Simulation summary

formula & space group & method & powder d [pm/V] & largest d with pump and harmonic polarised alike [pm/V] & Miller ratio [pm/V] \\
\hline
GaAgSeS & I212121, No. 24 & r2SCAN meta-GGA & 21.4 & 29.2 & 0.103 \\